First-principles data

tetragonal Ir2 P2 Sr1 (I4/mmm) (under uniaxial strain of +3% in the [110] direction, other dimensions fixed) was studied in HSE06, where its theoretical band gap equals 0.0 eV.

cubic ordered Mg0.75Zn0.25Te (P-43m) was studied in r2SCAN+rVV10, where its V/N equals 32 Å^3/atom.